At the DFT-r2SCAN level, hexagonal CaAl$_2$O$_4$ shows a spontaneous polarisation of 6.1 μC/cm², a switching barrier upper bound of 11.3 meV/atom, a polar well depth upper bound of 11.3 meV/atom, an ideal switching field upper bound of 35.8 MV/cm and a non-polar reference's energy above the crystal of 11.3 meV/atom.